DFT results

Task: estimate the r²SCAN result for FeAlSn (I4mm).
Answer: cell volume V 92.65 Å³ and number of atoms in the cell 6